First-principles data

formula	space group	functional	remark	result
Ti6Mn6Fe3Ga2Si	P-3m1	r²SCAN	-	mass per unit volume 6.33 g/cm3; crystal binding energy relative to isolated atoms 4.28 eV per atom; Fermi-level density of states 0.67 per eV per atom
CoRuWTe6	P21, No. 4	r2SCAN+rVV10	-	mass per unit volume 8.50 g/cm3; formation energy with respect to competing phases 38 meV atom⁻¹; crystal binding energy relative to isolated atoms 4.10 eV per atom; Fermi-level density of states 0.18 per eV per atom
W2Si3	I4/mmm	r²SCAN	-	mass per unit volume 10.98 g/cm3; crystal binding energy relative to isolated atoms 6.05 eV per atom; Fermi-level density of states 0.58 per eV per atom
ScFe2SiC	Cmcm, No. 63	r²SCAN	-	mass per unit volume 5.27 g/cm3; formation energy with respect to competing phases 7 meV atom⁻¹; crystal binding energy relative to isolated atoms 5.55 eV per atom; Fermi-level density of states 0.36 per eV per atom
MgPb2Sn2S5	Imm2	r²SCAN	-	mass per unit volume 5.738 g/cm3; mean nearest-neighbor separation 2.783 angstrom; lattice constant a 4.023 angstrom; b-axis length 5.823 angstrom; c 20.66 angstrom; average S-site bond length (6 nearest neighbors) 2.898 angstrom
Ba2GaSe3	C2, No. 5	r²SCAN	-	mass per unit volume 5.02 g/cm3; formation energy with respect to competing phases 133 meV atom⁻¹; crystal binding energy relative to isolated atoms 4.11 eV per atom; Fermi-level density of states 0.04 per eV per atom
GaTaVO6	P42nm, No. 102	r2SCAN+U	-	mass per unit volume 7.00 g/cm3
PbGeO4	Pbcn, No. 60	r²SCAN	-	mass per unit volume 8.27 g/cm3; formation energy with respect to competing phases -12 meV atom⁻¹; crystal binding energy relative to isolated atoms 4.42 eV per atom
CuInGeSe4	I-4	r²SCAN	-	mass per unit volume 5.23 g/cm3; formation energy with respect to competing phases -4 meV atom⁻¹; crystal binding energy relative to isolated atoms 3.36 eV per atom
RbKMgSnS4	I222, No. 23	r²SCAN	-	mass per unit volume 3.14 g/cm3; formation energy with respect to competing phases 17 meV atom⁻¹; crystal binding energy relative to isolated atoms 3.51 eV per atom
BiInTe	Pbam	r2SCAN+rVV10	-	mass per unit volume 7.17 g/cm3; formation energy with respect to competing phases -15 meV atom⁻¹; crystal binding energy relative to isolated atoms 2.87 eV per atom
a-Si0.9Al0.1O1.418N0.355	-	r2SCAN+rVV10	a learned potential made the glass	dens. 2.55 g/cm3
amorphous 66Bi2O3·34Nb2O5	-	r2SCAN+rVV10	a learned potential made the glass	dens. 7.20 g/cm3
Cd4Mg4Se7Te	Pmm2, No. 25	GGA-PBEsol	-	mass per unit volume 4.563 g/cm3; mean nearest-neighbor separation 2.598 angstrom; lattice constant a 4.305 angstrom; b-axis length 8.616 angstrom; c 12.04 angstrom; average Mg-site bond length (4 nearest neighbors) 2.599 angstrom
Ag2CdZn3Ga2Se8	P1, No. 1	r²SCAN	-	mass per unit volume 5.48 g/cm3; formation energy with respect to competing phases 9 meV atom⁻¹; crystal binding energy relative to isolated atoms 3.00 eV per atom
Al6As4O15	P-1, No. 2	r²SCAN	-	mass per unit volume 3.61 g/cm3; formation energy with respect to competing phases 30 meV atom⁻¹; crystal binding energy relative to isolated atoms 5.50 eV per atom